Task: estimate the r2SCAN result for Sr6InGa (I4/mmm).
Answer: E<sub>f</sub> -0.23 eV atom⁻¹

Q: What does PBEsol give for RhAg (Pm-3m)?
A: The near-Fermi-level density of states (DOS, window half-width ≈ 0.2 eV) is 1.102 states/eV per atom, the ⟨v<sub>F</sub>⟩ is 3.638 10⁵ m/s, the spin polarization near the Fermi level is -45.37 % and the maximum local spin moment is 0.962 μ_B.

Task: estimate the r2SCAN+SOC result for NaIF (I4/mmm).
Answer: computed band gap 0.43 eV

Q: What does r2SCAN give for HgZn<sub>3</sub>Se<sub>2</sub>Te<sub>2</sub> (R3m) (ε = +2% along [1-100], all other strain components zero)?
A: The wavenumber of the lowest-lying optical phonon at the Brillouin zone centre (negative if imaginary) is 20.87 cm^-1.

Task: estimate the LDA result for S (Pm-3m) (at 1.5 GPa) (remark: doubtful).
Answer: ⟨v<sub>F</sub>⟩ 14.87 10⁵ m/s

Task: estimate the PET-OMat-S (machine-learned potential) result for CuIn<sub>2</sub>AsS<sub>2</sub> (I-4m2).
Answer: C<sub>44</sub> 32.60 GPa, highest zone-center phonon frequency of the computed cell 289.9 cm^-1, Hill-averaged Poisson ratio 0.314, isotropic aggregate V<sub>P</sub> 4.268 km s⁻¹, polycrystalline transverse sound velocity 2.223 km s⁻¹ and elastic-constant Debye temperature T<sub>D</sub> 255.9 K

Q: What does HSE06 + SOC give for holes in Zr2Pd2InSb (I-42d)?
A: The maximum PF/τ at 300 K is 13 ×10¹⁰ W/(m K² s), the maximum PF/τ at 600 K is 35 ×10¹⁰ W/(m K² s) and the maximum PF/τ at 900 K is 51 ×10¹⁰ W/(m K² s).

Q: What does r2SCAN+rVV10 give for C<sub>16</sub>H<sub>14</sub>Cl<sub>2</sub>N<sub>2</sub>O<sub>2</sub> (P-1)?
A: The m<sub>e</sub>* is 5.10 m_e.